Computed values

formula & space group & case & functional & ΔHf [eV per atom] \\
\hline
C15H15N5O4 & P-1, no. 2 & - & r2SCAN+rVV10 & -0.1 \\
Pb2C & I-4m2 & - & OFR2 & 1.0 \\
Cd4SiAs4 & P-42_1c, no. 114 & - & r2SCAN+rVV10 & -0.1 \\
Mg2Ge0.371Si0.629 & Fm-3m, no. 225 & randomly mixed alloy & r²SCAN & -0.3 \\